Simulation summary

Calculations on C₄RuSr₃ (space group C2/m) with r²SCAN yield a Drude plasma energy ħΩ_p of 1.00 eV, a square root of the mean-square Fermi velocity of 2.36 ×10⁵ m/s, a product of resistivity and mean free path of 128 ×10⁻¹⁶ Ω m², a smallest principal plasma frequency of 0.72 eV, a ħω_p (max) of 1.28 eV and an electrical resistivity times electron mean free path (ρ·λ) for transport along the best axis of 93.5 ×10⁻¹⁶ Ω m².
Calculations on Pt₉ScY₂ (space group P4/mmm) with r²SCAN yield a Drude plasma energy ħΩ_p of 4.51 eV, a square root of the mean-square Fermi velocity of 4.14 ×10⁵ m/s, a product of resistivity and mean free path of 11.6 ×10⁻¹⁶ Ω m², a smallest principal plasma frequency of 4.22 eV, a ħω_p (max) of 4.65 eV and an electrical resistivity times electron mean free path (ρ·λ) for transport along the best axis of 11.0 ×10⁻¹⁶ Ω m².
With r²SCAN, we obtain for AgRu₂Y₆ (space group Immm) a Drude plasma energy ħΩ_p of 1.52 eV, a square root of the mean-square Fermi velocity of 1.62 ×10⁵ m/s, a product of resistivity and mean free path of 37.8 ×10⁻¹⁶ Ω m², a smallest principal plasma frequency of 1.23 eV, a ħω_p (max) of 1.74 eV and an electrical resistivity times electron mean free path (ρ·λ) for transport along the best axis of 30.5 ×10⁻¹⁶ Ω m².
Calculations on P₄ScZr₃ (space group P2/c) with r²SCAN yield a Drude plasma energy ħΩ_p of 4.47 eV, a square root of the mean-square Fermi velocity of 6.00 ×10⁵ m/s, a product of resistivity and mean free path of 16.1 ×10⁻¹⁶ Ω m², a smallest principal plasma frequency of 3.88 eV, a ħω_p (max) of 4.87 eV and an electrical resistivity times electron mean free path (ρ·λ) for transport along the best axis of 14.0 ×10⁻¹⁶ Ω m².
Calculations on LaPtZn (space group P6̄m2) with r²SCAN yield a Drude plasma energy ħΩ_p of 4.66 eV, a square root of the mean-square Fermi velocity of 5.49 ×10⁵ m/s, a product of resistivity and mean free path of 13.4 ×10⁻¹⁶ Ω m², a smallest principal plasma frequency of 4.13 eV, a ħω_p (max) of 4.91 eV and an electrical resistivity times electron mean free path (ρ·λ) for transport along the best axis of 12.8 ×10⁻¹⁶ Ω m².
With r²SCAN, we obtain for Fe₂GaMnN (space group C2/m) a Drude plasma energy ħΩ_p of 2.50 eV, a square root of the mean-square Fermi velocity of 2.34 ×10⁵ m/s, a product of resistivity and mean free path of 19.5 ×10⁻¹⁶ Ω m², a smallest principal plasma frequency of 2.09 eV, a ħω_p (max) of 2.69 eV and an electrical resistivity times electron mean free path (ρ·λ) for transport along the best axis of 16.9 ×10⁻¹⁶ Ω m².
With r²SCAN, we obtain for CCoInSc₂ (space group P4/mmm) a Drude plasma energy ħΩ_p of 2.89 eV, a square root of the mean-square Fermi velocity of 3.24 ×10⁵ m/s, a product of resistivity and mean free path of 20.5 ×10⁻¹⁶ Ω m², a smallest principal plasma frequency of 2.69 eV, a ħω_p (max) of 3.26 eV and an electrical resistivity times electron mean free path (ρ·λ) for transport along the best axis of 14.9 ×10⁻¹⁶ Ω m².
Calculations on La2RhZn2 (space group C2/m) with r²SCAN yield a Drude plasma energy ħΩ_p of 3.03 eV, a square root of the mean-square Fermi velocity of 3.49 ×10⁵ m/s, a product of resistivity and mean free path of 19.9 ×10⁻¹⁶ Ω m², a smallest principal plasma frequency of 2.64 eV, a ħω_p (max) of 3.29 eV and an electrical resistivity times electron mean free path (ρ·λ) for transport along the best axis of 17.4 ×10⁻¹⁶ Ω m².
With r2SCAN+rVV10, we obtain for Y3Te2Se2 (space group C2/m) a Drude plasma energy ħΩ_p of 3.12 eV, a square root of the mean-square Fermi velocity of 6.33 ×10⁵ m/s, a product of resistivity and mean free path of 32.8 ×10⁻¹⁶ Ω m², a smallest principal plasma frequency of 2.64 eV, a ħω_p (max) of 3.73 eV and an electrical resistivity times electron mean free path (ρ·λ) for transport along the best axis of 23.3 ×10⁻¹⁶ Ω m².
With r²SCAN, we obtain for C₂GaNb₃ (space group P6₃/mmc) a Drude plasma energy ħΩ_p of 2.46 eV, a square root of the mean-square Fermi velocity of 3.38 ×10⁵ m/s, a product of resistivity and mean free path of 30.3 ×10⁻¹⁶ Ω m², a smallest principal plasma frequency of 1.90 eV, a ħω_p (max) of 2.70 eV and an electrical resistivity times electron mean free path (ρ·λ) for transport along the best axis of 25.2 ×10⁻¹⁶ Ω m².
With r²SCAN, we obtain for Co₂Mg₂PdSc₅ (space group P4/mbm) a Drude plasma energy ħΩ_p of 2.25 eV, a square root of the mean-square Fermi velocity of 2.39 ×10⁵ m/s, a product of resistivity and mean free path of 25.9 ×10⁻¹⁶ Ω m², a smallest principal plasma frequency of 1.99 eV, a ħω_p (max) of 2.69 eV and an electrical resistivity times electron mean free path (ρ·λ) for transport along the best axis of 20.6 ×10⁻¹⁶ Ω m².
Calculations on Fe₇Ge₃ (space group C2/m) with r²SCAN yield a Drude plasma energy ħΩ_p of 4.79 eV, a square root of the mean-square Fermi velocity of 4.66 ×10⁵ m/s, a product of resistivity and mean free path of 11.8 ×10⁻¹⁶ Ω m², a smallest principal plasma frequency of 4.33 eV, a ħω_p (max) of 5.11 eV and an electrical resistivity times electron mean free path (ρ·λ) for transport along the best axis of 10.9 ×10⁻¹⁶ Ω m².